Simulation summary

formula & symmetry & theory & result \\
\hline
RbLiThSe3 & Cmcm & r2SCAN + SOC & valence-band spin splitting 0.00 meV; valence-band spin-splitting coefficient α 0.00 eV Å; spin splitting of the conduction band 0.00 meV; conduction band spin splitting parameter α_c 0.00 eV Å \\
orthorhombic ordered Hg₀.₅Zn₀.₅Te & Pmn2₁, #31 & r2SCAN + SOC & valence-band spin splitting 0.00 meV; spin splitting of the conduction band 5 meV; conduction band spin splitting parameter α_c 0.59 eV Å \\
triclinic C₁₆H₁₄O₂S & P1̄, #2 & r2SCAN + SOC & valence-band spin splitting 0.00 meV; valence-band spin-splitting coefficient α 0.00 eV Å; spin splitting of the conduction band 0.00 meV; conduction band spin splitting parameter α_c 0.00 eV Å \\
orthorhombic Cs₂NbO₄H & Cmc2₁, #36 & r2SCAN + SOC & valence-band spin splitting 18 meV; spin splitting of the conduction band 0.00 meV \\
tetragonal Fr₄KF₅ & I4/m, #87 & r2SCAN + SOC & valence-band spin splitting 0.00 meV; valence-band spin-splitting coefficient α 0.00 eV Å; spin splitting of the conduction band 0.00 meV; conduction band spin splitting parameter α_c 0.00 eV Å \\
monoclinic Rb₂CeAu₂Se₄ & C2/m, #12 & r2SCAN + SOC & valence-band spin splitting 0.00 meV; valence-band spin-splitting coefficient α 0.00 eV Å; spin splitting of the conduction band 0.00 meV; conduction band spin splitting parameter α_c 0.00 eV Å \\
type-II clathrate Ge & - & r2SCAN + SOC & valence-band spin splitting 0.00 meV; valence-band spin-splitting coefficient α 0.00 eV Å; spin splitting of the conduction band 0.00 meV; conduction band spin splitting parameter α_c 0.00 eV Å \\
trigonal K₃ICl₂ & P3̄m1, #164 & r2SCAN + SOC & valence-band spin splitting 0.00 meV; valence-band spin-splitting coefficient α 0.00 eV Å; spin splitting of the conduction band 0.00 meV; conduction band spin splitting parameter α_c 0.00 eV Å \\
trigonal RbKNiH₆ & P3m1, #156 & r2SCAN + SOC & valence-band spin splitting 3 meV; spin splitting of the conduction band 1 meV \\
β′-LiZr₂(PO₄)₃ & - & r2SCAN + SOC & valence-band spin splitting 0.00 meV; valence-band spin-splitting coefficient α 0.00 eV Å; spin splitting of the conduction band 0.00 meV; conduction band spin splitting parameter α_c 0.00 eV Å \\
triclinic C₁₄H₁₄IN₃ & P1̄, #2 & r2SCAN + SOC & valence-band spin splitting 0.00 meV; valence-band spin-splitting coefficient α 0.00 eV Å; spin splitting of the conduction band 0.00 meV; conduction band spin splitting parameter α_c 0.00 eV Å \\
orthorhombic GeS2 & Fdd2 & r2SCAN + SOC & valence-band spin splitting 1 meV; spin splitting of the conduction band 9 meV \\
monoclinic ScPaSe₄ & C2/m, #12 & r2SCAN + SOC & valence-band spin splitting 0.00 meV; valence-band spin-splitting coefficient α 0.00 eV Å; spin splitting of the conduction band 0.00 meV; conduction band spin splitting parameter α_c 0.00 eV Å \\
monoclinic CsLaGeSe₄ & P2₁, #4 & r2SCAN + SOC & valence-band spin splitting 14 meV; valence-band spin-splitting coefficient α 0.20 eV Å; spin splitting of the conduction band 0.00 meV \\
monoclinic C₈H₁₅Cl₃HgN₂ & Cc, #9 & r2SCAN + SOC & valence-band spin splitting 6 meV; spin splitting of the conduction band 0.00 meV \\
orthorhombic Rb₃PO₄ & Pnma, #62 & r2SCAN + SOC & valence-band spin splitting 0.00 meV; valence-band spin-splitting coefficient α 0.00 eV Å; spin splitting of the conduction band 0.00 meV; conduction band spin splitting parameter α_c 0.00 eV Å \\
triclinic C₁₄N₄Cl₄F₆ & P1̄, #2 & r2SCAN + SOC & valence-band spin splitting 0.00 meV; valence-band spin-splitting coefficient α 0.00 eV Å; spin splitting of the conduction band 0.00 meV; conduction band spin splitting parameter α_c 0.00 eV Å \\
monoclinic Tl₃Bi₂SbSe₆ & C2/m, #12 & r2SCAN + SOC & valence-band spin splitting 0.00 meV; valence-band spin-splitting coefficient α 0.00 eV Å; spin splitting of the conduction band 0.00 meV; conduction band spin splitting parameter α_c 0.00 eV Å \\
orthorhombic Ca₆Br₅Cl₇ & Amm2, #38 & r2SCAN + SOC & valence-band spin splitting 0.00 meV; valence-band spin-splitting coefficient α 0.05 eV Å; spin splitting of the conduction band 0.00 meV \\
Cs4SrU3O12 & Im-3m & r2SCAN + SOC & valence-band spin splitting 0.00 meV; valence-band spin-splitting coefficient α 0.00 eV Å; spin splitting of the conduction band 0.00 meV; conduction band spin splitting parameter α_c 0.00 eV Å \\
Mg2HgF6 & P-31m & r2SCAN + SOC & valence-band spin splitting 0.00 meV; valence-band spin-splitting coefficient α 0.00 eV Å; spin splitting of the conduction band 0.00 meV; conduction band spin splitting parameter α_c 0.00 eV Å \\